1. rhombohedral In4ZnMg3As4Se4 (space group R3m, No. 160): r²SCAN cell volume (hexagonal axes) 1303 Å³, number of atoms in the cell 48
2. Ca2LaYAl4Si4 (space group C2/m): MACE-MPA-0 (machine-learned potential) unit cell volume 532.9 Å³, number of atoms in the cell 24
3. CeUSbN2 (space group I4mm): r²SCAN volume of the unit cell (Z = 2) 194.0 Å³, volume per atom 19.40 Å³
4. trigonal Zn2SSe (space group P3m1, No. 156): Stillinger-Weber (force field) unit cell volume 85.70 Å³, number of atoms in the cell 4
5. rhombohedral lithium nitrate (space group R-3c, No. 167): MACE-MPA-0 (machine-learned potential) unit cell volume (hexagonal axes) 310.4 Å³, number of atoms in the cell 30
6. triclinic PbSnMg2PAs3 (space group P1, No. 1): PBEsol unit cell volume 220.2 Å³, number of formula units Z 1
7. hexagonal magnesium beryllium phosphide Mg2BeP2 (space group P63/mmc, No. 194): r²SCAN unit cell volume 191.5 Å³, number of formula units Z 2, volume per atom 19.15 Å³
8. cubic indium vanadium oxide InVO3 (space group Pm-3m, No. 221): r²SCAN unit cell volume 55.60 Å³, number of atoms in the cell 5, volume per atom 11.12 Å³